Computed values

* C$_{22}$H$_{36}$N$_2$O$_8$S$_2$ (No. 2): r2SCAN+rVV10 V$_{zz}$(N) 1.84 ×10²¹ V/m², EFG asymmetry (N) 0.10, magnitude of C$_Q$(N) 0.908 MHz, max. NQR freq. (N) 0.703 MHz, V$_{zz}$(S) -1.25 ×10²¹ V/m², EFG asymmetry (S) 0.24
* BaAu$_4$Al$_4$ (No. 87): DFT (r2SCAN) V$_{zz}$(Ba) 10.8 ×10²¹ V/m², EFG asymmetry (Ba) 0.00, magnitude of C$_Q$(Ba) 61.9 MHz, max. NQR freq. (Ba) 30.9 MHz, V$_{zz}$(Al) 1.34 ×10²¹ V/m², EFG asymmetry (Al) 0.85